formula & space group & method & result \\
\hline
W3ReO12 & Pmm2, orthorhombic & DFT-PBEsol & unit cell volume (16 atoms) 218.4 Å³; volume per atom 13.65 Å³ \\
IrCu & P-6m2, hexagonal & SevenNet-0 (machine-learned potential) & unit cell volume (Z = 1) 27.13 Å³ \\
BaCa2Ti3O9 & Cmmm, orthorhombic & rigid-ion Morse (force field) & unit cell volume (Z = 2) 356.2 Å³ \\
GaAl3As4 & Pm, monoclinic & MACE-MPA-0+D3(BJ) (machine-learned potential) & unit cell volume (8 atoms) 183.5 Å³ \\
perovskite barium zirconium trisulfide & - & DFT (r2SCAN) & unit cell volume (Z = 4) 495.6 Å³ \\
sudburyite (PdSb) & P63/mmc & DFT (r2SCAN) & unit cell volume 82.52 Å³; number of formula units Z 2 \\
Ca2Cu2SiGe & P-6m2 & PBEsol+U & unit cell volume 117.6 Å³; number of formula units Z 1 \\
InCu2Sn & P-6m2, hexagonal & DFT-PBE & unit cell volume (4 atoms) 76.26 Å³; volume per atom 19.07 Å³ \\